Q: What does SevenNet-l3i5 (machine-learned potential) give for AgMnS2 (R3m)?
A: The conventional cell volume (hexagonal axes, Z = 3) is 209.7 Å³.

Q: What does Stillinger-Weber (force field) give for mercury(II) sulfide (Cm)?
A: The unit cell volume is 603.1 Å³ and the number of atoms in the cell is 24.

Task: estimate the DFT-PBEsol result for TiCoB3 (Cmcm).
Answer: unit cell volume 161.2 Å³ and number of formula units Z 4

Q: What does DFT (r2SCAN) give for CrIn12 (Im-3) (remark: not the ground state)?
A: The unit cell volume is 649.1 Å³ and the number of formula units Z is 2.

Q: What does DFT (r2SCAN) give for HfZr2O3 (P-62m)?
A: The unit-cell volume is 76.62 Å³ and the number of atoms in the cell is 6.

Q: What does hybrid DFT (HSE06) give for KBaAs (P-62m)?
A: The unit cell volume is 315.7 Å³ and the number of formula units Z is 3.

Task: estimate the DFT (r2SCAN) result for Zr31NbGa16 (Fmm2).
Answer: unit cell volume (Z = 4) 3886 Å³

Q: What does DFT (r2SCAN) give for Ca2Ni7ZnP3 (I-4m2)?
A: The unit-cell volume is 355.7 Å³ and the number of formula units Z is 2.

Q: What does DFT-PBEsol give for SnCN2 (P63/mmc)?
A: The conventional cell volume is 128.6 Å³ and the number of atoms in the cell is 8.

Q: What does DFT-PBEsol give for MgW6O12 (R3)?
A: The unit cell volume (hexagonal axes, Z = 3) is 729.6 Å³.

Q: What does DFT (r2SCAN) give for Th2NbN3 (Immm)?
A: The conventional cell volume is 187.1 Å³, the number of formula units Z is 2 and the volume per atom is 15.59 Å³.

Task: estimate the DFT (r2SCAN) result for Ba4Ir2O9 (P321).
Answer: unit-cell volume (Z = 3) 751.1 Å³